First-principles data

CrFeMgO4 (space group P4122) (at 600 K) was studied in r²SCAN+U, where its κL along a in a single 100 nm grain equals 6.4 W/m·K, its phonon thermal conductivity in the b direction inside one 100 nm grain equals 6.4 W/m·K and its lattice thermal conductivity along the c axis within a single 100 nm grain equals 7.0 W/m·K.

Within PBEsol, V3N (space group P6322) (on the lattice of Co3N) is found to have a lowest zone-centre optic mode frequency (negative when imaginary) of 32.33 cm⁻¹.